Q: What does r²SCAN give for O₃Te (space group Pnna, #52)?
A: The constant-volume heat capacity (Cv, 50 K) is 8.8 J/(mol K), the constant-volume heat capacity (Cv, 100 K) is 24.8 J/(mol K), the constant-volume heat capacity (Cv, 200 K) is 52.4 J/(mol K), the constant-volume heat capacity (Cv, 298 K) is 70.0 J/(mol K), the constant-volume heat capacity (Cv, 600 K) is 90.0 J/(mol K) and the constant-volume heat capacity (Cv, 1000 K) is 96.0 J/(mol K).